{"compound": "CdZn3S3Te", "space_group": "Cm", "method": "r2SCAN", "cell volume V [Å³]": 369.0, "number of atoms in the cell": 16, "volume per atom [Å³]": 23.06}